PBEsol+DMFT at 600 K with no U on the anions, paramagnetic, at long wavelengths gives Na2CoGeO4 (space group Pmn21) a n(ω→0) from DMFT of 1.776.